First-principles data

Calculations on Cd2 Mg1 Te3 [Cc, No. 9] with r2SCAN (remark: the doped crystal may be unstable) yield an electron-phonon coupling strength calculated with r2SCAN for 0.1 added electrons per atom of 0.84, a r2SCAN logarithmically averaged phonon energy ħω_log with 0.1 added electrons per atom of 3.9 meV, a r2SCAN superconducting transition temperature from anisotropic theory with 0.1 added electrons per atom of 2.2 K and a SC transition temperature (r2SCAN, electron-doped, 0.1 e⁻/atom) of 2.2 K.